Simulation summary

Formula  Space group  Functional  Result
Ti2VFe3  P4/mmm  r²SCAN  3d orbital population per Ti atom (occupied states) 2.9; occupied Ti 3d band center relative to the Fermi level -2.04 eV; 3d orbital population per V atom (occupied states) 3.9; occupied V 3d band center relative to the Fermi level -2.36 eV; 3d orbital population per Fe atom (occupied states) 6.8; occupied Fe 3d band center relative to the Fermi level -2.46 eV
TiGaAl4  Cmc21  r²SCAN  3d orbital population per Ti atom (occupied states) 3.1; occupied Ti 3d band center relative to the Fermi level -1.58 eV; 4s orbital population per Ga atom (occupied states) 1.1; occupied Ga 4s band center relative to the Fermi level -6.52 eV; 4p orbital population per Ga atom (occupied states) 2.3; occupied Ga 4p band center relative to the Fermi level -3.83 eV
BaSn(PO4)2  P-3  r²SCAN  3p orbital population per P atom (occupied states) 1.1; occupied P 3p band centre relative to the VBM -4.90 eV; 2p orbital population per O atom (occupied states) 5.1; occupied O 2p band centre relative to the VBM -2.62 eV
LaPO  Cmcm  r²SCAN  2p orbital population per O atom (occupied states) 4.7; occupied O 2p band center relative to the Fermi level -3.47 eV
Ba4Ge2Te5Se3  P1  r2SCAN+rVV10  5p orbital population per Ba atom (occupied states) 6.0; occupied Ba 5p band centre relative to the VBM -13.11 eV; 4s orbital population per Ge atom (occupied states) 1.3; occupied Ge 4s band centre relative to the VBM -9.44 eV; 4p orbital population per Ge atom (occupied states) 2.5; 5s orbital population per Te atom (occupied states) 1.8
YbBi2O4Cl  P4/mmm  r²SCAN  5d orbital population per Yb atom (occupied states) 1.1; occupied Yb 5d band centre relative to the VBM -3.36 eV; 4f orbital population per Yb atom (occupied states) 13.1; occupied Yb 4f band centre relative to the VBM -1.29 eV; 6s orbital population per Bi atom (occupied states) 1.7; occupied Bi 6s band centre relative to the VBM -8.28 eV
Ta4Ru  I4/m  r²SCAN  5d orbital population per Ta atom (occupied states) 4.0; occupied Ta 5d band center relative to the Fermi level -2.25 eV; 4d orbital population per Ru atom (occupied states) 7.2; occupied Ru 4d band center relative to the Fermi level -3.13 eV
CaHf2Rh3  P4/mmm  r²SCAN  5d orbital population per Hf atom (occupied states) 2.8; occupied Hf 5d band center relative to the Fermi level -3.27 eV; 4d orbital population per Rh atom (occupied states) 8.4; occupied Rh 4d band center relative to the Fermi level -2.96 eV
LaNi4Zn8  I4/mmm  r²SCAN  5d orbital population per La atom (occupied states) 3.0; occupied La 5d band center relative to the Fermi level -2.67 eV; 4f orbital population per La atom (occupied states) 0.2; occupied La 4f band center relative to the Fermi level -2.03 eV; 3d orbital population per Ni atom (occupied states) 9.0; occupied Ni 3d band center relative to the Fermi level -1.76 eV
Sr2AgZn4Sn3  P-4m2  r²SCAN  4d orbital population per Ag atom (occupied states) 9.9; occupied Ag 4d band center relative to the Fermi level -4.96 eV; 3d orbital population per Zn atom (occupied states) 10; occupied Zn 3d band center relative to the Fermi level -7.69 eV; 5s orbital population per Sn atom (occupied states) 1.7; occupied Sn 5s band center relative to the Fermi level -7.71 eV
EuPdIn2  Cmcm  r²SCAN  5d orbital population per Eu atom (occupied states) 1.6; occupied Eu 5d band center relative to the Fermi level -2.97 eV; 4f orbital population per Eu atom (occupied states) 6.9; occupied Eu 4f band center relative to the Fermi level -0.33 eV; 4d orbital population per Pd atom (occupied states) 9.3; occupied Pd 4d band center relative to the Fermi level -3.28 eV
Ba2ZnIn  P4/mmm  r²SCAN  5p orbital population per In atom (occupied states) 3.1; occupied In 5p band center relative to the Fermi level -0.91 eV
Mg2ZnGa8  P4/mmm  r²SCAN  3d orbital population per Zn atom (occupied states) 9.9; occupied Zn 3d band center relative to the Fermi level -7.97 eV; 4s orbital population per Ga atom (occupied states) 1.3; occupied Ga 4s band center relative to the Fermi level -5.80 eV; 4p orbital population per Ga atom (occupied states) 2.2; occupied Ga 4p band center relative to the Fermi level -3.92 eV
AgGaAl  C2/m  r²SCAN  4d orbital population per Ag atom (occupied states) 9.8; occupied Ag 4d band center relative to the Fermi level -5.58 eV; 4s orbital population per Ga atom (occupied states) 1.2; occupied Ga 4s band center relative to the Fermi level -6.00 eV; 4p orbital population per Ga atom (occupied states) 2.1; occupied Ga 4p band center relative to the Fermi level -4.04 eV
C12H12IN3O  P-1  r2SCAN+rVV10  2p orbital population per C atom (occupied states) 2.8; occupied C 2p band centre relative to the VBM -5.08 eV; 1s orbital population per H atom (occupied states) 0.7; occupied H 1s band centre relative to the VBM -6.14 eV; 2p orbital population per O atom (occupied states) 4.6; occupied O 2p band centre relative to the VBM -3.91 eV
ordered BaIn0.5Al3.5  P-4m2  r²SCAN  5p orbital population per Ba atom (occupied states) 5.9; occupied Ba 5p band center relative to the Fermi level -13.75 eV; 5s orbital population per In atom (occupied states) 1.1; occupied In 5s band center relative to the Fermi level -6.05 eV; 5p orbital population per In atom (occupied states) 2.3; occupied In 5p band center relative to the Fermi level -3.26 eV